compound, symmetry, theory, remark, result
AcAg2BSeS3, P1, hybrid DFT (HSE06), doubtful, mean atomic volume 20.9 Å³ per atom
Zr3TeI7, P3m1, r2SCAN+rVV10, -, "unsigned on-site spin magnetic moment (Zr, w/ SOC) 0.60 μB; total spin magnetization with SOC 3.00 μB per formula unit"
ordered Sr0.5Ca0.5Au3, Pm-3, DFT (r2SCAN), elastically unstable, volumetric mass density 12.8 g cm⁻³
Sn2As2Se5, P-3m1, r2SCAN+rVV10, -, E_form -0.22 eV per atom